DFT results

Ni3Cu5Zn5Ga2 [No. 99]; DFT-r2SCAN; volume of the unit cell: 186.9 Å³; number of atoms in the cell: 15; volume per atom: 12.46 Å³
PbC4O4 [No. 12]; r2SCAN+rVV10; volume of the unit cell (18 atoms): 247.1 Å³
Au3In2 [No. 166]; PET-MAD-S 1.6 (machine-learned potential) (remark: doubtful: it relaxed to a cell whose proportions differ from the given one's by over 8%); volume of the unit cell (hexagonal axes, Z = 3): 328.9 Å³
UPt6Pb [No. 123]; DFT-r2SCAN; volume of the unit cell (Z = 1): 141.0 Å³; volume per atom: 17.63 Å³
Cd2ZnS3 [No. 36]; DFT-r2SCAN; volume of the unit cell: 558.5 Å³; number of formula units Z: 4
Pb2SeS3 [Pm]; DFT-r2SCAN; volume of the unit cell: 170.4 Å³; number of formula units Z: 1; volume per atom: 28.40 Å³
Mg3HfTi2Ir3Ga3 [No. 44]; MACE-MPA-0+D3(BJ) (machine-learned potential); volume of the unit cell: 362.3 Å³; number of atoms in the cell: 24
CdCr2SiO6 [No. 164]; DFT-PBEsol; volume of the unit cell (Z = 1): 114.3 Å³; volume per atom: 11.43 Å³
Y2Al [No. 62]; DFT-r2SCAN; volume of the unit cell: 320.9 Å³; number of formula units Z: 4
MnFe3Ga4 [P4/mmm]; PET-OMat-S (machine-learned potential); volume of the unit cell: 99.46 Å³; number of atoms in the cell: 8
Y3PdAl3Si2 [No. 189]; DFT (LDA); volume of the unit cell (Z = 1): 166.5 Å³
AgAsO3 [R-3]; DFT-r2SCAN; volume of the unit cell (hexagonal axes, 30 atoms): 357.6 Å³; volume per atom: 11.92 Å³
SiGe5N8 [Pm]; PET-OMAD-S (machine-learned potential); volume of the unit cell: 168.5 Å³; number of formula units Z: 1; volume per atom: 12.04 Å³
Rb2CaMgSb2 [P-4m2]; DFT-PBEsol; volume of the unit cell: 217.7 Å³; number of formula units Z: 1
NaSbS2 [No. 43]; HSE06+D3; volume of the unit cell (Z = 8): 699.8 Å³
MoCr2Si6 [No. 21]; DFT-PBEsol; volume of the unit cell (18 atoms): 220.6 Å³; volume per atom: 12.26 Å³